* Mg2In3Sn (Fmmm): r²SCAN D(EF) 0.34 per eV per atom
* La2Pd4Zn5 (Fmmm): r²SCAN D(EF) 0.43 per eV per atom
* Hf4CS5 (C2/m): r²SCAN D(EF) 0.30 per eV per atom
* ScPtB4 (Pbam): r²SCAN D(EF) 0.28 per eV per atom
* CoNiPd4 (Cmmm): r²SCAN D(EF) 0.80 per eV per atom
* Ag12Ga3Sn (P4/mmm): r²SCAN D(EF) 0.32 per eV per atom
* Ba2Ni3CuSi2 (P3m1): r²SCAN D(EF) 0.61 per eV per atom
* RhZn7 (Fm-3m): r²SCAN D(EF) 0.31 per eV per atom
* HfRh8Sb2 (Immm): r²SCAN D(EF) 0.68 per eV per atom
* Ir7Pt (Fm-3m): r²SCAN D(EF) 1.00 per eV per atom
* CrCoRh2 (Pmmm): r²SCAN D(EF) 0.80 per eV per atom
* Mg5Ag3 (I4/mmm): r²SCAN D(EF) 0.24 per eV per atom